Simulation summary

RuSi2 in Cmce | HSE06 | calculated energy gap 1.12 eV
HfPtAl in P6_3/mmc | HSE06 | calculated energy gap 0.00 eV
WFe3Si2 in P4/mmm, ε = +1.5% along [100], all other strain components zero | LDA (VWN) | calculated energy gap 0.00 eV
Ga2C in P6_3/mmc | HISS (remark: doubtful) | calculated energy gap 0.50 eV